Formula; Symmetry; Method; Computed minimum direct energy gap [eV]; Computed E_gap with SO coupling [eV]; Computed minimum direct band gap with spin-orbit coupling [eV]
tetragonal TaK₂CsO₄; I-42m; hybrid DFT (HSE06); 5.34; 5.32; 5.32